| formula | space group | case | method | remark | result |
|---|---|---|---|---|---|
| Sc$_2$WO$_6$ | P4$_2$/mnm | hydrogen interstitial, in the growth environment that most promotes this defect | r²SCAN with HSE06 band edges | further charges may be stable | E$_{form}$ (E$_F$ at midgap) -0.15 eV |
| Mg2TiGeO6 | R3 | - | DFT-r2SCAN | - | formation energy per atom -2.77 eV/atom |
| Pb2YNbO6 | C2/m | - | DFT-HSE06 | - | shortest Y–neighbor distance in the first coordination shell 2.245 angstrom; maximum first-shell Y–neighbour separation r$_{max}$ 2.256 angstrom |
| Zn2BeCl6 | C2/c | - | r²SCAN+rVV10 shifted to the HSE06 gap | - | lowest photon energy with direct absorption coefficient α$_{dir}$ ≥ 1 μm⁻¹ 6.17 eV; calculated E$_{onset}$ − E$_g$ 0.09 eV; lowest photon energy with direct absorption coefficient α$_{dir}$ ≥ 10 μm⁻¹ 6.70 eV; direct absorption coefficient at 589 nm 0.00 per μm; theoretical maximum power conversion efficiency of a 0.5 μm thick solar cell from direct absorption 0.0 % |
| TaSe2 | P-6m2 | sheet, 1 layer | r²SCAN+rVV10 | - | energy of cleavage 0.37 J m-2 |
| BiCuNiS$_3$ | P2$_1$2$_1$2$_1$ | - | DFT-r2SCAN | - | n(Bi 6s) per atom summed over filled states 1.9; DOS-weighted average of E − E$_{VBM}$ over occupied Bi 6s states -10.81 eV; n(Bi 6p) per atom summed over filled states 2.4; n(Cu 3d) per atom summed over filled states 9.7; DOS-weighted average of E − E$_{VBM}$ over occupied Cu 3d states -2.13 eV; n(Ni 3d) per atom summed over filled states 8.7 |
| Tl$_3$Fe$_2$Cl$_9$ | P$\bar{3}$m1 | - | DFT-HSE06 | - | calculated VBM–CBM gap 2.74 eV |
| NbAuGaAl | Pmmm | - | DFT-r2SCAN | - | average QTAIM charge of Nb 0.64 e; average QTAIM charge of Au -1.59 e; average QTAIM charge of Ga -0.15 e; average QTAIM charge of Al 1.11 e |
| SrCaAl | Cmcm | - | DFT-r2SCAN | - | g(E$_F$) 0.69 per eV per atom |
| CrMnRhSi | F-43m | - | DFT-r2SCAN | - | calculated density 7.74 g cm⁻³ |
| Hf$_6$MnTe$_2$ | P$\bar{6}$2m | - | DFT-r2SCAN | - | calculated VBM–CBM gap 0.00 eV |
| MgCaO2 | R-3m | -0.8% biaxial strain in the (0001) plane | DFT-r2SCAN | - | cell volume per atom 11.3 Å3/atom |